Compound & Symmetry & Case & Theory & Remark & Result \\
\hline
MoRuCoAl & Pmmm, No. 47 & - & PBEsol+SOC & - & calculated bandgap 0.0 eV \\
YSc2InO & P4/mmm, No. 123 & - & r²SCAN & - & 450 nm reflectance 52 %; 550 nm reflectance 52 %; 633 nm reflectance 57 %; 650 nm reflectance 58 % \\
amorphous La69Zr31 oxide & - & - & r2SCAN+rVV10 & a learned potential made the glass & mass per unit volume 5.93 g/cm^3 \\
LiSr2Zn2GaN4 & P21/m, No. 11 & - & r²SCAN & - & shear modulus of elasticity 80 GPa; E 194 GPa \\
β-KBiP2Se6 & - & - & r2SCAN+rVV10 & - & enthalpy of formation -0.5 eV/atom \\
Mn3Co3Ga2 & Pmmm, No. 47 & - & r²SCAN & - & theoretical density 7.82 g/cm^3; energy above the lowest-energy combination of other phases 41 meV atom⁻¹; energy of cohesion 3.90 eV/atom; electronic density of states at the Fermi level N(EF) 0.53 per eV per atom \\
MnN2Se2 & C2/m, No. 12 & - & r2SCAN+rVV10 & without LO-TO splitting & maximum zone-center phonon frequency (no LO-TO splitting) 2398 1/cm \\
Sm(IO3)3 (samarium(III) iodate) & P21/c, No. 14 & interstitial O & r2SCAN with HSE06 band edges & further charges may be stable & FWHM at 300 K of the luminescence from hole capture by a centre of charge -2 0.58 eV \\
LaScO3(100) (orthorhombic perovskite structure)/Ni(111) interface & - & - & r2SCAN+rVV10 & this method failed a lab check: a work of adhesion's change between two substrates & work of separation 1.54 J/m^2; interfacial work of adhesion (bounded above by 2γ of the metal) 1.54 J/m^2; equilibrium wetting angle θeq 112 ° \\
Pb2BiNbO6 & C2/m & - & HSE & - & calculated direct band gap 2.846 eV \\
Nb3Rh2B4 & Immm, No. 71 & - & r²SCAN & - & calculated bandgap 0.0 eV \\
In2P3N7 & Cmc21, No. 36 & - & r²SCAN & - & mean atomic volume 13 Å³ per atom \\
TlCeBr4 & C2/c, No. 15 & - & r2SCAN+U & - & magnetic moment on the cerium atom 1.00 Bohr magnetons \\
Fe2NiSi & F-43m, No. 216 & - & r²SCAN & - & one-dimensional r.m.s. amplitude of vibration of iron atoms at 0 K 0.038 Å; one-dimensional r.m.s. amplitude of vibration of nickel atoms at 0 K 0.040 Å; one-dimensional r.m.s. amplitude of vibration of silicon atoms at 0 K 0.047 Å \\
WCo3 & I4/mmm & - & r2SCAN + SOC & - & net spin magnetization 0.55 T \\
Pd2Au5In4 & P2/m, No. 10 & - & r²SCAN & - & 450 nm reflectance 64 %; 550 nm reflectance 74 %; 633 nm reflectance 78 %; 650 nm reflectance 78 % \\
CaMg2Sb2 & P-3m1, No. 164 & at 300 K & r2SCAN+rVV10 & - & force from third-order IFCs as % of that from second-order IFCs at classical thermal displacements 20; percent of heat-carrying phonon scattering due to four-phonon processes 7; off-diagonal contribution to lattice thermal conductivity in percent 1 \\
tetragonal SrC2 & I4/mmm & -1.5% biaxial strain in the (001) plane & LAK & - & calculated direct band gap 2.840 eV \\
CdGeIn2O5 & P3m1, No. 156 & - & r2SCAN+rVV10 & - & unit-cell edge length a 3.336 Å; c lattice constant 12.35 Å; theoretical density 6.900 g/cm^3; nearest-neighbor distance averaged over all atoms 2.232 Å \\
ZnCoFe4O8 & F-43m, No. 216 & - & r2SCAN+U & - & linear pressure coefficient of Eg -19.6 meV/GPa; calculated V(dE_g/dV) 3.61 eV; calculated volume deformation potential of the minimum direct band gap 1.53 eV; slope of ln(magnetic moment) vs. ln(volume) 0.07; B 184 GPa \\
defect chalcopyrite zinc aluminum selenide & - & Li substituting for Zn, in the growth that favours it most & r2SCAN with HSE06 band edges & further charges may be stable & formation energy at the VBM for charge state 0 0.88 eV; formation energy at the VBM for charge state -1 1.64 eV \\
Sr2ZnIn2 & C2/m & - & r²SCAN & - & elastic stiffness C11 56.7 GPa; elastic stiffness C12 25.5 GPa; elastic stiffness C13 19.1 GPa; elastic stiffness C22 60.0 GPa; elastic stiffness C23 25.6 GPa; elastic stiffness C33 61.6 GPa \\
ordered NaBa0.5Sr0.5BO3 & Cm, No. 8 & - & HSE06+BSE & - & electron–hole binding energy of the lowest direct excitonic state 0.744 eV; n(589 nm) with excitonic effects 1.783 \\
B19′ ZrCu & - & - & r²SCAN & - & Vzz(Zr) -4.47 ×10²¹ V/m²; Zr quadrupolar asymmetry parameter ηQ 0.58; magnitude of e²qQ/h at the Zr site 19.0 MHz; highest NQR transition frequency for Zr 5.39 MHz; Vzz(Cu) 5.03 ×10²¹ V/m²; Cu quadrupolar asymmetry parameter ηQ 0.06 \\